Simulation summary

Crystal; Space group; Functional; r2SCAN band gap without spin-orbit coupling [eV]
Li₂Mo₄O₁₃ (lithium tetramolybdate); P1̄, No. 2; r²SCAN; 2.58